Ga$_{2}$Ti$_{6}$N in No. 225
functional: HSE
volume of the unit cell: 529.2 Å³
number of formula units Z: 4

YAuTe$_{2}$ in No. 160
functional: PW91
volume of the unit cell (hexagonal axes): 436.6 Å³
number of atoms in the cell: 12
volume per atom: 36.38 Å³

CsHS in P21/m
functional: GGA-PBEsol
volume of the unit cell: 176.8 Å³
number of atoms in the cell: 6

Sc$_{3}$Se$_{4}$ in No. 166
functional: r2SCAN+rVV10
volume of the unit cell (hexagonal axes): 485.5 Å³
number of formula units Z: 3

Na2LiRhH6 in P-3m1
functional: GGA-PBEsol
volume of the unit cell: 114.1 Å³
number of atoms in the cell: 10
volume per atom: 11.41 Å³

Pb$_{2}$SSe in No. 166
functional: PET-MAD-S 1.6 (machine-learned potential)
volume of the unit cell (hexagonal axes): 337.5 Å³
number of atoms in the cell: 12

In$_{3}$Pt$_{2}$ in No. 164
functional: SevenNet-0 (machine-learned potential)
volume of the unit cell (Z = 1): 104.5 Å³
volume per atom: 20.90 Å³

wurtzite ZnO in P63mc
functional: PBE+D3(BJ)
volume of the unit cell: 48.79 Å³
number of formula units Z: 2

AlSc$_{3}$O$_{6}$ in No. 8
functional: GGA-PBEsol
volume of the unit cell: 223.9 Å³
number of formula units Z: 2
volume per atom: 11.19 Å³

CoPd11Tl12 in Fmmm
functional: r²SCAN
volume of the unit cell (96 atoms): 2062 Å³

zinc blende ZnS
functional: PET-OMAD-S (machine-learned potential)
volume of the unit cell (8 atoms): 153.8 Å³

PbSnMo in No. 46
functional: PET-OMat-S (machine-learned potential)
volume of the unit cell: 266.0 Å³
number of atoms in the cell: 12
volume per atom: 22.17 Å³

ZnCdO$_{2}$ in No. 160
functional: PBE+D3
volume of the unit cell (hexagonal axes): 169.9 Å³
number of formula units Z: 3
volume per atom: 14.16 Å³

Ca$_{3}$CO in No. 221
functional: GGA-PBE
volume of the unit cell: 92.85 Å³
number of formula units Z: 1
volume per atom: 18.57 Å³

CrPtTe4 in P2/m
functional: rev-vdW-DF2
volume of the unit cell: 153.0 Å³
number of atoms in the cell: 6
volume per atom: 25.50 Å³

OsMo$_{2}$Te$_{4}$ in No. 2
functional: GGA-PBEsol
volume of the unit cell (14 atoms): 345.2 Å³